DFT results

At the DFT-r2SCAN level, Ti2Mn2Ir2GaAl (C222) shows an atomic volume of 14.4 Å^3/atom.